DFT results

We ran r²SCAN on CoNi2Pd (R3m) and found that its nearest neighbours (Co–Ni) is 2.43 Å and its nearest neighbours (Pd–Pd) is 2.58 Å. When C8H6F3NO (P-1) is calculated with r2SCAN+rVV10, the nearest neighbours (H–N) is 1.02 Å, the nearest neighbours (C–H) is 1.08 Å, the nearest neighbours (C–O) is 1.25 Å, the nearest neighbours (C–F) is 1.34 Å and the nearest neighbours (C–C) is 1.38 Å.